Simulation summary

GGA-PBEsol run on Cu2NiPbO4 (P2/m) (remark: not the ground state) finished: total magnetic moment per formula unit = 1.95 μB
PBE+U run on monoclinic HfMn₉O₂₀ (hafnium manganese oxide) (C2/m) (remark: another spin order may be lower) finished: total magnetic moment per formula unit = 27.18 μB
r2SCAN+U run on K2UF6 (P-62m) finished: total magnetic moment per formula unit = 0.00 μB
GGA-PBE run on trigonal Rb₂KCl₃ (rubidium potassium chloride) (P-3m1) finished: total magnetic moment per formula unit = 0.00 μB